Crystal & Functional & Remark & Gate insulator density ρ_ins [g/cm^3] & Optical dielectric constant of the insulator \\
\hline
amorphous Y0.8B0.2O1.5 on 4H-SiC & DFT-r2SCAN & a learned potential made the glass & 4.644 & 3.520 \\
SiGe3/a-Y0.7Si0.3O1.41N0.16 interface & DFT-r2SCAN & a learned potential made the glass; this method failed its lab check & 4.340 & 3.483 \\
amorphous Sc0.6Y0.4O1.5 on GaN & DFT-r2SCAN & a learned potential made the glass & 4.289 & 4.027 \\
gallium nitride/a-MgZrO3 interface & DFT-r2SCAN & a learned potential made the glass & 4.39 & 3.79 \\